Computed values

compound; space group; functional; distance to the convex hull [meV atom⁻¹]; cohesive energy (E_coh) [eV/atom]; density [g/cc]; E_form (SOC) [eV/atom]
strontium silver hafnium fluoride SrAg2HfF8; Pmmm; r2SCAN meta-GGA; 74; 4.85; 6.03; -3.100